DFT results

r2SCAN predicts that CuGaAl2As2S2 (P-4m2) has a total spin moment of 0.00 μB per formula unit.
revPBE gives FeCoNi2 intermetallic (F-43m, No. 216) a total spin moment of 5.65 μB per formula unit.
LDA gives MnPt6Zn (P4/mmm) a total spin moment of 3.84 μB per formula unit.
r²SCAN+rVV10 predicts that C6H4CuN4O2 (P21/c, No. 14) has a total spin moment of 0.00 μB per formula unit.